crystal	space group	theory	unit cell volume [Å³]	number of atoms in the cell	volume per atom [Å³]
monoclinic SnSi₂O₆	C2	rigid-ion Morse (force field)	266.9	18	14.83